Simulation summary

Calculations on the point defect Al_Ge in stannite Cu2ZnGeSe4 (I-42m, tetragonal) (in the growth that favours it most) with r2SCAN with HSE06 band edges yield a formation energy with the Fermi level at midgap of 0.33 eV.
With r2SCAN + spin-orbit coupling, we obtain for Hf4Fe2Ga5 (P2/m, monoclinic) a net spin magnetization of 0.10 T.
With r2SCAN+rVV10, we obtain for SrSn3Br8 (R-3m, rhombohedral) a bandgap pressure coefficient αP of -64.8 meV/GPa, a theoretical band-gap deformation potential dE_g/d ln V of 1.03 eV, a theoretical aV (lowest direct gap) of 2.35 eV and a bulk modulus of 16.0 GPa.
With r2SCAN's bands fitted to HSE06's (with spin-orbit coupling), we obtain for La4In4O11 (P1, triclinic) a HSE06 band gap of the underlying bands, including spin–orbit coupling of 2.04 eV.
Calculations on 1L α-In2Se3 (tetrahedral In down)/RuAl(110) with r2SCAN+rVV10 (remark: the sheet didn't stay whole) yield a Wad (unrelaxed) of 2.96 J m⁻², an equilibrium interlayer distance deq of 2.13 Å, a WF of the contact of 4.83 eV and a vacuum level shift on adding the 2D layer of 0.310 eV.
Calculations on the KTaO3–PbHf0.75Sn0.25O3 heterointerface on PbHf0.75Sn0.25O3(001) with a dielectric-dependent hybrid + spin-orbit coupling (remark: this method failed a lab check: barrier for electrons) yield a conduction band step from KTaO3 to PbHf0.75Sn0.25O3 of 0.645 eV.
With r2SCAN+U, we obtain for Cu2FeV3(PO4)6 (P1, triclinic) a calculated density of 3.50 g/cm^3.
With r²SCAN, we obtain for YAu8Ga2 (C2/m, monoclinic) an Y-4d N(EF) per eV per Y atom of 0.50, an Au-5d N(EF) per eV per Au atom of 0.072, a Ga-4s N(EF) per eV per Ga atom of 0.10 and a Ga-4p N(EF) per eV per Ga atom of 0.38.
Calculations on the point defect Ta_Y in M'-YTaO4 (in the growth that favours it most) with r2SCAN with HSE06 band edges yield a defect formation energy ΔHD,q (q = +2, EF = EV) of -6.75 eV, a defect formation energy ΔHD,q (q = +1, EF = EV) of -2.75 eV, a defect formation energy ΔHD,q (q = 0, EF = EV) of 2.05 eV, a defect formation energy ΔHD,q (q = -1, EF = EV) of 6.99 eV, a defect formation energy ΔHD,q (q = -2, EF = EV) of 12.07 eV and a defect formation energy ΔHD,q (q = -3, EF = EV) of 17.61 eV.
Calculations on Cs4AgBiTe (R3m, rhombohedral) with r²SCAN yield a magnetization M of 0.00 Bohr magnetons per atom.
With GGA-PBEsol, we obtain for ScZr3 (P-6m2, hexagonal) (on the lattice of YZr3) an electron-phonon resistivity at 300 K of 87.1 uOhm cm.
With r²SCAN, we obtain for NbBO4 (I41/amd) a shear modulus of elasticity of 158 GPa, a Young's modulus (Y) of 399 GPa, a ν of 0.26, a calculated density of 5.23 g/cm^3, a bulk modulus of 273 GPa and a Ranganathan–Ostoja-Starzewski anisotropy index of 0.69. In the lab, it shows a density of 5.27 g/cm³ (zircon type, X-ray density).